Simulation summary

[LDA] NbRu2Ti in Fm-3m, No. 225: volume of the conventional unit cell = 234.1 Å³, number of formula units Z = 4
[PET-OMat-S (machine-learned potential)] NiAl6 in R-3: unit-cell volume (hexagonal axes, 21 atoms) = 317.3 Å³
[PBE] Mg2SiO4 in I4/mmm: volume of the conventional unit cell (14 atoms) = 131.1 Å³
[PET-OMAD-S (machine-learned potential)] HfPb2 in P21/m, No. 11: cell volume V (6 atoms) = 147.0 Å³
[r2SCAN] ordered PtIn0.75Ga0.25 in P21/m, No. 11: volume of the unit cell = 308.8 Å³, number of atoms in the cell = 16, volume per atom = 19.30 Å³
[PET-MAD-S 1.6 (machine-learned potential)] GeSi7Zr8 in C2/m, No. 12: conventional cell volume = 596.5 Å³, number of formula units Z = 2
[r2SCAN] GePd8Te2 in C2/m, No. 12: unit cell volume = 367.8 Å³, number of atoms in the cell = 22
[r2SCAN] Ag6Zn in C2/m, No. 12: unit cell volume = 235.5 Å³, number of formula units Z = 2
[PET-OMAD-S (machine-learned potential)] SiGe5N8 in R-3m: unit cell volume (hexagonal axes, 42 atoms) = 404.8 Å³, volume per atom = 9.639 Å³
[PET-OMat-S (machine-learned potential)] BeCu2S2 in I4/mmm, No. 139: unit cell volume (10 atoms) = 145.2 Å³
[r2SCANh] Mg12HgZn23O36 in Cm: volume of the unit cell = 1706 Å³, number of atoms in the cell = 144, volume per atom = 11.85 Å³
[MACE-MPA-0+D3(BJ) (machine-learned potential)] Cd6SeTe5 in Cm: conventional cell volume = 816.5 Å³, number of formula units Z = 2
[GFN1-xTB (tight binding)] diamond cubic Si in Fd-3m: unit cell volume (8 atoms) = 175.9 Å³, volume per atom = 21.98 Å³
[r2SCAN] Cu3PSe4 in I-42m: conventional cell volume (16 atoms) = 327.1 Å³
[PET-MAD-S 1.6 (machine-learned potential)] NbSiZr in Ima2, No. 46: cell volume = 213.0 Å³, number of atoms in the cell = 12
[WC] AsBrCaSr in P4/mmm, No. 123: volume of the conventional unit cell (Z = 1) = 114.4 Å³, volume per atom = 28.59 Å³
[r2SCAN+rVV10] Al2HfTe5 in P-6m2, No. 187: volume of the unit cell (8 atoms) = 251.4 Å³, volume per atom = 31.43 Å³
[r2SCAN] ferroelectric Bi2Nb2O9Sr: cell volume V = 777.8 Å³, number of atoms in the cell = 56
[HSE06] FO2Pd in C2221, No. 20: unit cell volume (Z = 4) = 190.2 Å³, volume per atom = 11.89 Å³
[PBE] AsCoV in Pnma, No. 62: unit cell volume (Z = 4) = 154.7 Å³, volume per atom = 12.89 Å³
[HSE06] CsKTe3 in Cmc21, No. 36: cell volume V = 864.8 Å³, number of atoms in the cell = 20
[r2SCAN+U] Ba2KO5U in Immm, No. 71: unit cell volume (18 atoms) = 355.1 Å³
[MACE-MPA-0 (machine-learned potential)] PdLi8 in I4/mmm: unit-cell volume = 312.4 Å³, number of atoms in the cell = 18
[r2SCAN] BeFe4P in P-3m1, No. 164: unit-cell volume (Z = 1) = 62.82 Å³, volume per atom = 10.47 Å³
[r2SCAN] Cu4Ga4Ti3 in Immm, No. 71: unit cell volume (22 atoms) = 312.0 Å³
[PBEsol] Sr3Sc2O6 in I4/mmm: unit cell volume = 324.2 Å³, number of atoms in the cell = 22
[EAM (force field)] CoFe3Pd3 in R3m, No. 160: volume of the unit cell (hexagonal axes, 21 atoms) = 273.9 Å³, volume per atom = 13.04 Å³
[r2SCAN] Cu2GdHoO2S2 in P4mm, No. 99: unit cell volume (8 atoms) = 121.4 Å³
[r2SCAN+rVV10] SnAs2S in Pmn21: cell volume V (Z = 2) = 192.2 Å³
[PBEsol] Al3N5Y2 in R-3m, No. 166: unit-cell volume (hexagonal axes) = 320.4 Å³, number of atoms in the cell = 30
[PBE] CoNi2RuSi8 in P4/mmm: unit cell volume = 164.0 Å³, number of formula units Z = 1, volume per atom = 13.67 Å³
[MACE-MPA-0 (machine-learned potential)] rock-salt RbCl in Fm-3m: conventional cell volume (8 atoms) = 296.1 Å³